Calculated properties

compound & space group & method & remark & total spin moment [μB per formula unit] \\
\hline
crednerite CuMnO2 & - & rVV10 & in its own antiferromagnetic order & 0.00 \\
HoSCl & Pmmn & DFT-PBEsol & another spin order may be lower & 4.00 \\
Cs2SnSiH6 & R3m & r2SCAN+rVV10 & - & 0.00 \\
VSbO4 & Pbcn & r2SCAN+rVV10 & - & 0.00 \\
MnFe2PtNi8 & P4mm & vdW-DF-cx & another spin order may be lower & 14.35 \\
copper gallium iron telluride (Cu2GaFeTe4) & I-4 & DFT-r2SCAN & other calculations of this phase find no net moment & 3.86 \\
mercury zinc telluride (HgZnTe2) & P-4m2 & DFT-PBE & - & 0.00 \\
praseodymium iridium silicide (PrIrSi) & P4/nmm & PBEsol+U & doubtful: the run may have ended in a false, metastable or unconverged electronic or spin state; other calculations of this phase find no net moment & 2.52 \\
Fe2PBr & R-3m & DFT-r2SCAN & another spin order may be lower & 2.05 \\
Ni3TeO6 & R3 & DFT-r2SCAN & - & 2.0 \\
Zr8Co2Pd intermetallic & C2/m & DFT-r2SCAN & - & 0.00 \\
cobalt zinc tin oxide (CoZnSnO4) & Imma & DFT-r2SCAN & - & 0.00 \\